When the (100) surface of Cu2ZnSiTe2S2 (C2, #5) is calculated with DFT-r2SCAN, the surface ionisation energy is 4.7 eV. When CdSnAsP (Cc, #9) is calculated with r2SCAN+rVV10, the average vibrational frequency of the cadmium atoms is 99 1/cm, the average vibrational frequency of the tin atoms is 135 1/cm, the average vibrational frequency of the arsenic atoms is 171 1/cm and the average vibrational frequency of the phosphorus atoms is 282 1/cm. We ran r2SCAN+rVV10 on Rb2NaCu2Br6 (C2/m, #12) and found that its net magnetization is 0.034 T and its electron spin polarisation at ε_F is -100 %. When Lu2MgCrO6 (P-1, #2) is calculated with r2SCAN+U, the VB1–VB2 splitting in the spin channel of the VBM is 0.09 eV. We ran DFT-r2SCAN on LaRhZnIn3 (Pmma, #51) and found that its electric field gradient V_zz at La is 5.92 ×10²¹ V/m², its EFG asymmetry parameter η at the La site is 0.95, its La quadrupolar coupling magnitude is 29.5 MHz, its highest ν_NQR(La) is 5.71 MHz, its electric field gradient V_zz at Rh is -1.35 ×10²¹ V/m² and its EFG asymmetry parameter η at the Rh site is 0.99. We ran optB88-vdW on a P atom occupying an O lattice site in CdPbO3 (R-3, #148) (1 in 18) and found that its net magnetic moment of the simulation cell (spin only) is 1.045 Bohr magnetons and its largest local magnetic moment (spin contribution) is 0.694 Bohr magnetons. When Li8GeO6 (P6_3cm, #185) is calculated with DFT-r2SCAN, the largest ω_LO among the polar modes is 820 1/cm. When PdNiGe (P4/nmm, #129) (-1% uniaxial strain along [001]) is calculated with DFT-PBEsol, the intrinsic resistivity at 300 K is 11 μΩ·cm. When a Pd atom occupying an Al lattice site (site 3 of 3) in RuAl6 (Cmcm, #63) (1 in 24) is calculated with DFT-r2SCAN, the substitution energy E_sub is -0.9 eV. We ran r2SCAN+rVV10 on Rb2SiCl5F (I4mm, #107) and found that its electron density-of-states effective mass is 0.60 mₑ, its N_c at 300 K is 1.2e+19 per cm³, its energy distance from the lowest conduction band to the next is 2.21 eV, its hole effective mass m_p* is 1.8 mₑ, its effective hole mass for density of states calculations is 3.3 mₑ and its valence band effective density of states N_v at 300 K is 1.5e+20 per cm³. When C7H7BrO2 (P21) is calculated with r2SCAN+rVV10, the electric field gradient V_zz at Br is 72.0 ×10²¹ V/m², the EFG asymmetry parameter η at the Br site is 0.04, the Br quadrupolar coupling magnitude is 537 MHz and the highest ν_NQR(Br) is 269 MHz. When MnFe2Pt2Ni5 (P4/mmm, #123) (+0.5% uniaxial strain along [100]) is calculated with CHGNet 0.3.0 (machine-learned potential), the atomic volume is 12 Å^3/atom. When BaSm2Ti4O12 (Pm, #6) is calculated with revPBE, the formation enthalpy is -3.0 eV atom⁻¹. We ran DFT-r2SCAN on PtZr on top of a-SiO2 (remark: a learned potential made the glass) and found that its effective work function of the metal on the dielectric is 3.66 eV, its electrode work function (WF) after interface cleavage is 3.44 eV and its work of separation W_sep without relaxation is 1.83 J/m^2. We ran DFT-PBEsol on Sc3RuAg2 (P4/mmm, #123) (on the lattice of Sc3RuPt2) and found that its density of states within about 0.2 eV of the Fermi energy is 0.638 states/eV per atom, its Drude plasma energy ħω_p averaged over directions is 5.207 eV, its ab-plane unscreened plasma frequency is 4.990 eV, its unscreened plasma frequency along c is 5.616 eV, its mean ρ_0 × λ over crystal directions is 9.739 10⁻¹⁶ Ω m² and its in-plane ρλ product is 10.35 10⁻¹⁶ Ω m². When OsBi6O12 (R-3, #148) (at 12 GPa) is calculated with MACE-MPA-0 (machine-learned potential), the atomic volume is 14 Å^3/atom.